With r2SCAN+rVV10 shifted to the HSE06 gap, we obtain for rubidium calcium chloride (RbCa₂Cl₅) (Immm) an index of refraction for a-polarized light (589 nm) of 1.70, a refractive index at 589 nm for light polarized along b of 1.72 and a refractive index at 589 nm for light polarized along c of 1.72.
Calculations on Ag2SiS3 (C2/c) with r2SCAN shifted to the HSE06 gap yield a refractive index at 589 nm for light polarized along b of 2.51, a n(589 nm) at 37° from c of 2.66 and an index of refraction at 32° to the a-axis for a wavelength of 589 nm of 2.93.
Calculations on P₃PrSi (Pna2₁) with r2SCAN shifted to the HSE06 gap yield an index of refraction for a-polarized light (589 nm) of 3.78, a refractive index at 589 nm for light polarized along b of 3.88 and a refractive index at 589 nm for light polarized along c of 3.98.
With r2SCAN+U shifted to the HSE06 gap, we obtain for F₅Li₄MnO (C2/m) a n(589 nm) at 38° from c of 1.45, an index of refraction at 17° to the a-axis for a wavelength of 589 nm of 1.52 and a refractive index at 589 nm for light polarized along b of 1.74.
With r2SCAN+rVV10 shifted to the HSE06 gap, we obtain for F₂GeO (Pnna) an index of refraction for a-polarized light (589 nm) of 1.51, a refractive index at 589 nm for light polarized along b of 1.52 and a refractive index at 589 nm for light polarized along c of 1.50.
With r2SCAN shifted to the HSE06 gap, we obtain for strontium magnesium vanadium oxide (SrMg₂V₂O₈) (I4₁cd) an ordinary refractive index at 589 nm of 2.02 and a refractive index at 589 nm for light polarized along c of 1.98.
With r2SCAN shifted to the HSE06 gap, we obtain for lithium lutetium copper fluoride (LiLuCu₂F₈) (I422) an ordinary refractive index at 589 nm of 1.51 and a refractive index at 589 nm for light polarized along c of 1.55.
Calculations on barium tin sulfide (Ba₂SnS₅) (P2₁/c) with r2SCAN+rVV10 shifted to the HSE06 gap yield a refractive index at 589 nm for light polarized along c of 2.38, a refractive index at 589 nm for light polarized along b of 2.41 and a RI (589 nm, ⊥ bc plane) of 2.51.
Calculations on C₂H₈N₄O₃ (P2₁/c) with r2SCAN+rVV10 shifted to the HSE06 gap yield an index of refraction at 38° to the a-axis for a wavelength of 589 nm of 1.56, a refractive index at 589 nm for light polarized along b of 1.56 and a n(589 nm) at 39° from c of 1.70.
Calculations on B₂CaH₁₃N₃ (P2₁/c) with r2SCAN+rVV10 shifted to the HSE06 gap yield a n(589 nm) at 15° from c of 1.62, a refractive index at 589 nm for light polarized along b of 1.62 and an index of refraction at 42° to the a-axis for a wavelength of 589 nm of 1.64.
Calculations on Na₃OS₃V (Cmc2₁) with r2SCAN shifted to the HSE06 gap yield an index of refraction for a-polarized light (589 nm) of 2.45, a refractive index at 589 nm for light polarized along b of 2.40 and a refractive index at 589 nm for light polarized along c of 2.04.
Calculations on C₁₉H₂₄N₄O₂ (P1) with r2SCAN+rVV10 shifted to the HSE06 gap yield an index of refraction at 45° to the a-axis for a wavelength of 589 nm of 1.60, an index of refraction at 29° to the b-axis for a wavelength of 589 nm of 1.77 and a n(589 nm) at 50° from c of 1.84.
With r2SCAN shifted to the HSE06 gap, we obtain for Eu2GeMoO8 (I-4) an ordinary refractive index at 589 nm of 2.19 and a refractive index at 589 nm for light polarized along c of 2.16.
Calculations on potassium uranium titanium selenide (K₂UTiSe₄) (P2/m) with r2SCAN+rVV10 shifted to the HSE06 gap yield an index of refraction at 4° to the a-axis for a wavelength of 589 nm of 0.99, a refractive index at 589 nm for light polarized along b of 1.87 and a refractive index n for 589 nm light polarised almost normal to the a–b plane of 2.45.
With r2SCAN+U shifted to the HSE06 gap, we obtain for cesium rubidium cobalt fluoride (Cs₂RbCoF₆) (Immm) an index of refraction for a-polarized light (589 nm) of 1.55, a refractive index at 589 nm for light polarized along b of 1.55 and a refractive index at 589 nm for light polarized along c of 1.53.
Calculations on rubidium yttrium mercury fluoride (RbYHg₂F₈) (C2/m) with r2SCAN shifted to the HSE06 gap yield a refractive index at 589 nm for light polarized along b of 1.60, a n(589 nm) at 21° from c of 1.61 and an index of refraction at 13° to the a-axis for a wavelength of 589 nm of 1.62.
Calculations on NaTlTcBr6 (P-31c) with r2SCAN+rVV10 shifted to the HSE06 gap yield an ordinary refractive index at 589 nm of 2.52 and a refractive index at 589 nm for light polarized along c of 2.58.
With r2SCAN+U shifted to the HSE06 gap, we obtain for calcium chromium niobium oxide (Ca₂CrNb₂O₈) (P1̄) a n(589 nm) at 16° from c of 2.15, an index of refraction at 38° to the b-axis for a wavelength of 589 nm of 2.18 and an index of refraction at 44° to the a-axis for a wavelength of 589 nm of 2.27.
With r2SCAN shifted to the HSE06 gap, we obtain for Li₃NaO₆TeZn (C2) a refractive index n for 589 nm light polarised almost normal to the a–b plane of 1.77, a refractive index at 589 nm for light polarized along b of 1.80 and an index of refraction at 4° to the a-axis for a wavelength of 589 nm of 1.81.
Calculations on NaTlMgF6 (P42nm) with r2SCAN shifted to the HSE06 gap yield an ordinary refractive index at 589 nm of 1.49 and a refractive index at 589 nm for light polarized along c of 1.52.
Calculations on zinc neptunium oxide (ZnNpO₄) (Cmmm) with r2SCAN shifted to the HSE06 gap yield an index of refraction for a-polarized light (589 nm) of 2.37, a refractive index at 589 nm for light polarized along b of 2.10 and a refractive index at 589 nm for light polarized along c of 2.42.
With r2SCAN shifted to the HSE06 gap, we obtain for Nb2NiRuSn2 (I-42d) an ordinary refractive index at 589 nm of 5.31 and a refractive index at 589 nm for light polarized along c of 5.50.
With r2SCAN+rVV10 shifted to the HSE06 gap, we obtain for C₉H₁₄N₄O (P1̄) an index of refraction at 44° to the b-axis for a wavelength of 589 nm of 1.58, a n(589 nm) at 37° from c of 1.70 and an index of refraction at 46° to the b-axis for a wavelength of 589 nm of 1.75.
Calculations on Rb2HgCdCl6 (I4/m) with r2SCAN+rVV10 shifted to the HSE06 gap yield an ordinary refractive index at 589 nm of 1.91 and a refractive index at 589 nm for light polarized along c of 1.90.